Simulation summary

Formula; Space group; System; Theory; Remark; Result; measured
Ti3Pt4; I4/mmm; +0.8% uniaxial strain along [100]; r2SCAN; -; lowest optical phonon at the zone centre (negative if imaginary) 62.42 cm⁻¹; -
Cd3SeC3; P-6m2; -; HISS; -; lowest optical phonon at the zone centre (negative if imaginary) -478.1 cm⁻¹; -
hafnium dioxide; Pnma; -; r2SCAN; -; "lowest optical phonon at the zone centre (negative if imaginary) 51.07 cm⁻¹; mean lattice thermal conductivity at 300 K 13.85 W/(m K); mean lattice thermal conductivity at 300 K with a single isotope of each element 13.90 W/(m K)"; HfO2 (phase not stated): thermal conductivity 1.1 W/(m K) (298 K)
ordered Cd0.4Zn0.6S0.8Te0.2; R3m; -; r2SCAN; -; "lowest optical phonon at the zone centre (negative if imaginary) 19.70 cm⁻¹; mean lattice thermal conductivity at 300 K 2.213 W/(m K); lattice thermal conductivity across the c axis at 300 K 2.836 W/(m K); mean lattice thermal conductivity at 300 K with a single isotope of each element 2.260 W/(m K)"; -
LiRh2Ga; Fm-3m; in the unit cell of LiRh2Al; GAM; -; lowest optical phonon at the zone centre (negative if imaginary) 190.5 cm⁻¹; -
TaSbV2O10; Amm2; -; PET-OMat-S (machine-learned potential); -; lowest optical phonon at the zone centre (negative if imaginary) 30.48 cm⁻¹; -
Sr2Pt3Ge; R-3m; -; MACE-MPA-0 (machine-learned potential); -; lowest optical phonon at the zone centre (negative if imaginary) 47.12 cm⁻¹; -
In4Al2NSb5; Pm; -; MACE-MPA-0 (machine-learned potential); -; lowest optical phonon at the zone centre (negative if imaginary) 33.58 cm⁻¹; -
Sc3O4Br; P4/mmm; -; r2SCAN; -; "lowest optical phonon at the zone centre (negative if imaginary) -59.68 cm⁻¹; mean electronic relative permittivity 4.531; long-wavelength refractive index (mean over directions) 2.129; birefringence (extraordinary less ordinary index) -0.253"; -
Mg2GeO4; Imma; on the lattice of Mg2SiO4; r2SCAN; -; lowest optical phonon at the zone centre (negative if imaginary) 164.2 cm⁻¹; -
wolframite-type ScNbO4; P2/c; +2% uniaxial strain along [001]; r2SCAN; -; "lowest optical phonon at the zone centre (negative if imaginary) 134.8 cm⁻¹; mean electronic relative permittivity 5.000; long-wavelength refractive index (mean over directions) 2.236"; -
zinc tin antimonide; I-42d; under biaxial strain of +1.5% in the (110) plane; PBEsol+D3; -; lowest optical phonon at the zone centre (negative if imaginary) 40.99 cm⁻¹; -
ZnGaAlS2O2; C2; (001) biaxial strain, ε_∥ = +2%, ε_⊥ = 0; PBEsol; -; lowest optical phonon at the zone centre (negative if imaginary) 102.6 cm⁻¹; -
Mn2FeCoAl8; I4/mmm; -; r2SCAN; doubtful; lowest optical phonon at the zone centre (negative if imaginary) 13.48 cm⁻¹; -
SnPtS3Te; P3m1; -; r2SCAN+rVV10; -; lowest optical phonon at the zone centre (negative if imaginary) 22.86 cm⁻¹; -
Mg2Zn3Al; R-3m; -; HSE06; -; lowest optical phonon at the zone centre (negative if imaginary) 71.57 cm⁻¹; -